First-principles data

r²SCAN run on CuMg2GaSe4 [I-42m] finished: valence band edge slope dE_v/dT at 300 K with fixed lattice parameters = 0.17 meV/K, fixed-lattice zero-point renormalisation of the valence band edge = 44 meV, VBM renormalization at 300 K without thermal expansion = 77 meV
r²SCAN run on ordered GaSb0.25As0.75 [P-43m] finished: valence band edge slope dE_v/dT at 300 K with fixed lattice parameters = 0.12 meV/K, fixed-lattice zero-point renormalisation of the valence band edge = 17 meV, VBM renormalization at 300 K without thermal expansion = 44 meV
r²SCAN run on NaBa3NbO6 [R-3c] finished: temperature coefficient of the conduction band edge at 300 K (fixed lattice) = -0.21 meV/K, zero-point renormalization of the conduction band minimum at fixed lattice parameters = -202 meV, conduction band edge shift at 300 K (fixed lattice) = -230 meV
r²SCAN run on Y3GaO6 [Cmc21] finished: temperature coefficient of the conduction band edge at 300 K (fixed lattice) = -0.40 meV/K, zero-point renormalization of the conduction band minimum at fixed lattice parameters = -210 meV, conduction band edge shift at 300 K (fixed lattice) = -273 meV
r²SCAN run on AgIn3P2Se2 [P-4m2] finished: valence band edge slope dE_v/dT at 300 K with fixed lattice parameters = -0.05 meV/K, fixed-lattice zero-point renormalisation of the valence band edge = 18 meV, VBM renormalization at 300 K without thermal expansion = -3 meV
r²SCAN run on 6H-ZnS finished: temperature coefficient of the conduction band edge at 300 K (fixed lattice) = -0.25 meV/K, zero-point renormalization of the conduction band minimum at fixed lattice parameters = -52 meV, conduction band edge shift at 300 K (fixed lattice) = -104 meV
r²SCAN run on AgZn2AlS4 [I-42m] finished: temperature coefficient of the conduction band edge at 300 K (fixed lattice) = -0.20 meV/K, zero-point renormalization of the conduction band minimum at fixed lattice parameters = -49 meV, conduction band edge shift at 300 K (fixed lattice) = -86 meV
r²SCAN run on YAlO3 [Pnma] finished: temperature coefficient of the conduction band edge at 300 K (fixed lattice) = -0.41 meV/K, zero-point renormalization of the conduction band minimum at fixed lattice parameters = -307 meV, conduction band edge shift at 300 K (fixed lattice) = -372 meV
r²SCAN run on ordered In0.5Al0.5Sb [I-42d] finished: temperature coefficient of the conduction band edge at 300 K (fixed lattice) = -0.15 meV/K, zero-point renormalization of the conduction band minimum at fixed lattice parameters = -12 meV, conduction band edge shift at 300 K (fixed lattice) = -48 meV
r²SCAN run on TlDyP2Se6 [P2_1] finished: temperature coefficient of the conduction band edge at 300 K (fixed lattice) = -0.41 meV/K, zero-point renormalization of the conduction band minimum at fixed lattice parameters = -63 meV, conduction band edge shift at 300 K (fixed lattice) = -153 meV